Simulation summary

DFT (PBE) gives Ca3ZnF8 in No. 65 a volume of the conventional unit cell (Z = 2) of 371.6 Å³ and a volume per atom of 15.48 Å³.
DFT (r2SCAN) gives CsSiF5 in No. 44 a volume of the conventional unit cell (14 atoms) of 309.0 Å³.
DFT (PBE) predicts that GeSi2 in I-4m2 has a volume of the conventional unit cell of 256.7 Å³ and a number of atoms in the cell of 12.
DFT-LDA gives PbSi2CGe2 in No. 44 a volume of the conventional unit cell (12 atoms) of 231.9 Å³.
PET-MAD-S 1.6 (machine-learned potential) gives Sc4AsN3 in No. 8 a volume of the conventional unit cell of 274.1 Å³, a number of atoms in the cell of 16 and a volume per atom of 17.13 Å³.
r2SCAN+SOC predicts that Rh2PtGa in No. 123 has a volume of the conventional unit cell of 56.67 Å³ and a number of atoms in the cell of 4.
PBEsol+D3 gives Li2Mg2SbP in P4mm a volume of the conventional unit cell of 123.9 Å³, a number of formula units Z of 1 and a volume per atom of 20.65 Å³.
DFT (PBEsol) gives LiSnNO in No. 160 a volume of the conventional unit cell (hexagonal axes) of 158.1 Å³ and a number of formula units Z of 3.
DFT (PBE) gives CdCuSn2O6 in No. 146 a volume of the conventional unit cell (hexagonal axes, 30 atoms) of 377.5 Å³ and a volume per atom of 12.58 Å³.
r2SCAN+U gives CaFeSb4O12 in P-1 a volume of the conventional unit cell (18 atoms) of 227.2 Å³.
MACE-MPA-0 (machine-learned potential) predicts that LaLuSbTe in No. 160 has a volume of the conventional unit cell (hexagonal axes) of 373.1 Å³ and a number of atoms in the cell of 12.
vdW-DF-cx gives MgIr2Si in No. 225 a volume of the conventional unit cell (16 atoms) of 216.3 Å³.